DFT results

With hybrid DFT (HSE06), we obtain for Sn$_{3}$O$_{4}$ (space group C2/m, no. 12) a calculated least direct gap of 2.57 eV.